{"formula": "Ca2BrCl3", "sg": "C2/m", "xc": "r2SCAN+rVV10 shifted to the HSE06 gap", "refractive index at long wavelengths": 1.70, "electronic permittivity": 2.90, "refractive index at 589 nm": 1.73, "birefringence at long wavelengths": 0.033, "birefringence at 589 nm": 0.035, "Abbe number": 43}
{"formula": "La2MgNiO6", "sg": "C2/m", "xc": "r2SCAN+U shifted to the HSE06 gap", "refractive index at long wavelengths": 2.35, "electronic permittivity": 5.54, "refractive index at 589 nm": 2.51, "birefringence at long wavelengths": 0.032, "birefringence at 589 nm": 0.040, "Abbe number": 10}
{"formula": "BaSnF6", "sg": "Cmme", "xc": "r2SCAN shifted to the HSE06 gap", "refractive index at long wavelengths": 1.52, "electronic permittivity": 2.32, "refractive index at 589 nm": 1.53, "birefringence at long wavelengths": 0.012, "birefringence at 589 nm": 0.012, "Abbe number": 80}
{"formula": "CuSnF6", "sg": "P-1", "xc": "r2SCAN shifted to the HSE06 gap", "refractive index at long wavelengths": 1.47, "electronic permittivity": 2.15, "refractive index at 589 nm": 1.48, "birefringence at long wavelengths": 0.024, "birefringence at 589 nm": 0.026, "Abbe number": 72}
{"formula": "C10H15ClN4OSZn", "sg": "P-1", "xc": "r2SCAN+rVV10 shifted to the HSE06 gap", "refractive index at long wavelengths": 1.90, "electronic permittivity": 3.63, "refractive index at 589 nm": 2.06, "birefringence at long wavelengths": 0.604, "birefringence at 589 nm": 0.914, "onset of direct absorption at 1 per μm [eV]": 2.80}
{"formula": "C8H16Cl3N4S2Sb", "sg": "P-1", "xc": "r2SCAN+rVV10 shifted to the HSE06 gap", "refractive index at long wavelengths": 1.85, "electronic permittivity": 3.41, "refractive index at 589 nm": 1.91, "birefringence at long wavelengths": 0.088, "birefringence at 589 nm": 0.108, "Abbe number": 17}
{"formula": "Na2SrGeS4", "sg": "R3c", "xc": "r2SCAN shifted to the HSE06 gap", "refractive index at long wavelengths": 2.07, "electronic permittivity": 4.29, "refractive index at 589 nm": 2.14, "birefringence at long wavelengths": 0.031, "birefringence at 589 nm": 0.035, "Abbe number": 20}
{"formula": "LiScNpS4", "sg": "Imma", "xc": "r2SCAN shifted to the HSE06 gap", "refractive index at long wavelengths": 2.32, "electronic permittivity": 5.38, "refractive index at 589 nm": 2.46, "birefringence at long wavelengths": 0.081, "birefringence at 589 nm": 0.112, "onset of direct absorption at 1 per μm [eV]": 2.83}
{"formula": "Rb2Na2BaBi2", "sg": "R-3m", "xc": "r2SCAN shifted to the HSE06 gap with spin–orbit coupling", "refractive index at long wavelengths": 3.25, "electronic permittivity": 10.6, "refractive index at 589 nm": 2.78, "birefringence at long wavelengths": 0.119, "birefringence at 589 nm": 0.047, "onset of direct absorption at 1 per μm [eV]": 0.52}
{"formula": "C12H23PSe", "sg": "P-1", "xc": "r2SCAN+rVV10 shifted to the HSE06 gap", "refractive index at long wavelengths": 1.74, "electronic permittivity": 3.02, "refractive index at 589 nm": 1.76, "birefringence at long wavelengths": 0.097, "birefringence at 589 nm": 0.108, "Abbe number": 42}
{"formula": "Na2Cu2TeO6", "sg": "C2/m", "xc": "r2SCAN shifted to the HSE06 gap", "refractive index at long wavelengths": 1.83, "electronic permittivity": 3.37, "refractive index at 589 nm": 1.88, "birefringence at long wavelengths": 0.282, "birefringence at 589 nm": 0.336, "Abbe number": 22}
{"formula": "Ca3GeSi2O9", "sg": "P-1", "xc": "r2SCAN shifted to the HSE06 gap", "refractive index at long wavelengths": 1.64, "electronic permittivity": 2.70, "refractive index at 589 nm": 1.66, "birefringence at long wavelengths": 0.020, "birefringence at 589 nm": 0.021, "Abbe number": 62}
{"formula": "Tl2BaO2", "sg": "R-3m", "xc": "r2SCAN+rVV10 shifted to the HSE06 gap", "refractive index at long wavelengths": 2.56, "electronic permittivity": 6.53, "refractive index at 589 nm": 2.82, "birefringence at long wavelengths": 0.049, "birefringence at 589 nm": 0.083, "onset of direct absorption at 1 per μm [eV]": 2.68}
{"formula": "Ba3Al2Bi4", "sg": "C2/c", "xc": "r2SCAN+rVV10 shifted to the HSE06 gap", "refractive index at long wavelengths": 3.48, "electronic permittivity": 12.1, "refractive index at 589 nm": 4.26, "birefringence at long wavelengths": 0.176, "birefringence at 589 nm": 0.212, "onset of direct absorption at 1 per μm [eV]": 1.22}
{"formula": "BaCaAuSb", "sg": "F-43m", "xc": "r2SCAN+rVV10 shifted to the HSE06 gap", "refractive index at long wavelengths": 4.36, "electronic permittivity": 19.0, "refractive index at 589 nm": 3.21, "onset of direct absorption at 1 per μm [eV]": 1.27, "calculated onset above band gap [eV]": 0.47, "onset of direct absorption at 10 per μm [eV]": 1.27}
{"formula": "K2EuP4O12", "sg": "I-4", "xc": "r2SCAN shifted to the HSE06 gap", "refractive index at long wavelengths": 1.55, "electronic permittivity": 2.41, "refractive index at 589 nm": 1.56, "birefringence at long wavelengths": 0.010, "birefringence at 589 nm": 0.010, "Abbe number": 56}
{"formula": "BaUI6", "sg": "Cc", "xc": "r2SCAN+rVV10 shifted to the HSE06 gap", "refractive index at long wavelengths": 1.99, "electronic permittivity": 3.95, "refractive index at 589 nm": 2.07, "birefringence at long wavelengths": 0.029, "birefringence at 589 nm": 0.034, "onset of direct absorption at 1 per μm [eV]": 2.55}
{"formula": "TlTcH2Br8", "sg": "C2/m", "xc": "r2SCAN+rVV10 shifted to the HSE06 gap", "refractive index at long wavelengths": 2.99, "electronic permittivity": 8.92, "refractive index at 589 nm": 2.10, "birefringence at long wavelengths": 1.963, "birefringence at 589 nm": 1.422, "onset of direct absorption at 1 per μm [eV]": 1.05}
{"formula": "K2Ac2US6", "sg": "C2/m", "xc": "r2SCAN+rVV10 shifted to the HSE06 gap", "refractive index at long wavelengths": 2.00, "electronic permittivity": 3.98, "refractive index at 589 nm": 2.06, "birefringence at long wavelengths": 0.142, "birefringence at 589 nm": 0.166, "Abbe number": 22}
{"formula": "LiBaErS3", "sg": "Cmcm", "xc": "r2SCAN shifted to the HSE06 gap", "refractive index at long wavelengths": 2.25, "electronic permittivity": 5.06, "refractive index at 589 nm": 2.35, "birefringence at long wavelengths": 0.052, "birefringence at 589 nm": 0.066, "Abbe number": 16}
{"formula": "Y6FeBr10", "sg": "P-1", "xc": "r2SCAN+rVV10 shifted to the HSE06 gap", "refractive index at long wavelengths": 2.42, "electronic permittivity": 5.85, "refractive index at 589 nm": 2.60, "birefringence at long wavelengths": 0.192, "birefringence at 589 nm": 0.104, "onset of direct absorption at 1 per μm [eV]": 0.79}
{"formula": "Cd2SnCl8", "sg": "I-42m", "xc": "r2SCAN+rVV10 shifted to the HSE06 gap", "refractive index at long wavelengths": 1.75, "electronic permittivity": 3.06, "refractive index at 589 nm": 1.78, "birefringence at long wavelengths": 0.005, "birefringence at 589 nm": 0.005, "Abbe number": 32}
{"formula": "Pu2VCl8", "sg": "C2/m", "xc": "r2SCAN+U+rVV10 shifted to the HSE06 gap", "refractive index at long wavelengths": 1.92, "electronic permittivity": 3.68, "refractive index at 589 nm": 2.03, "birefringence at long wavelengths": 0.138, "birefringence at 589 nm": 0.239, "onset of direct absorption at 1 per μm [eV]": 2.20}
{"formula": "C8H12CuN6O6", "sg": "P-1", "xc": "r2SCAN+rVV10 shifted to the HSE06 gap", "refractive index at long wavelengths": 1.74, "electronic permittivity": 3.03, "refractive index at 589 nm": 1.79, "birefringence at long wavelengths": 0.451, "birefringence at 589 nm": 0.506, "Abbe number": 19}
{"formula": "Tl2WOCl5", "sg": "I4mm", "xc": "r2SCAN+U+rVV10 shifted to the HSE06 gap", "refractive index at long wavelengths": 2.16, "electronic permittivity": 4.66, "refractive index at 589 nm": 2.27, "birefringence at long wavelengths": 0.056, "birefringence at 589 nm": 0.063, "onset of direct absorption at 1 per μm [eV]": 2.84}
{"formula": "RbZn4As3", "sg": "R-3m", "xc": "r2SCAN shifted to the HSE06 gap", "refractive index at long wavelengths": 3.31, "electronic permittivity": 11.0, "refractive index at 589 nm": 3.81, "birefringence at long wavelengths": 0.280, "birefringence at 589 nm": 0.103, "onset of direct absorption at 1 per μm [eV]": 1.43}
{"formula": "Rb2YBiTe4", "sg": "P2/m", "xc": "r2SCAN+rVV10 shifted to the HSE06 gap", "refractive index at long wavelengths": 2.83, "electronic permittivity": 8.03, "refractive index at 589 nm": 3.41, "birefringence at long wavelengths": 0.292, "birefringence at 589 nm": 0.682, "onset of direct absorption at 1 per μm [eV]": 2.29}
{"formula": "LiTaSiO5", "sg": "P21/c", "xc": "r2SCAN shifted to the HSE06 gap", "refractive index at long wavelengths": 1.82, "electronic permittivity": 3.30, "refractive index at 589 nm": 1.85, "birefringence at long wavelengths": 0.084, "birefringence at 589 nm": 0.092, "Abbe number": 38}
{"formula": "MnInMoF6", "sg": "P-31c", "xc": "r2SCAN+U shifted to the HSE06 gap", "refractive index at long wavelengths": 1.65, "electronic permittivity": 2.73, "refractive index at 589 nm": 1.69, "birefringence at long wavelengths": 0.022, "birefringence at 589 nm": 0.026, "Abbe number": 22}
{"formula": "SrMoON2", "sg": "Pmc21", "xc": "r2SCAN shifted to the HSE06 gap", "refractive index at long wavelengths": 2.90, "electronic permittivity": 8.40, "refractive index at 589 nm": 3.51, "birefringence at long wavelengths": 0.778, "birefringence at 589 nm": 2.061, "onset of direct absorption at 1 per μm [eV]": 1.77}
{"formula": "NaScTe2", "sg": "R-3m", "xc": "r2SCAN shifted to the HSE06 gap with spin–orbit coupling", "refractive index at long wavelengths": 2.77, "electronic permittivity": 7.66, "refractive index at 589 nm": 3.39, "birefringence at long wavelengths": 0.294, "birefringence at 589 nm": 0.716, "onset of direct absorption at 1 per μm [eV]": 1.84}
{"formula": "MgNiTi2O6", "sg": "R3", "xc": "r2SCAN+U shifted to the HSE06 gap", "refractive index at long wavelengths": 2.15, "electronic permittivity": 4.60, "refractive index at 589 nm": 2.21, "birefringence at long wavelengths": 0.139, "birefringence at 589 nm": 0.155, "Abbe number": 25}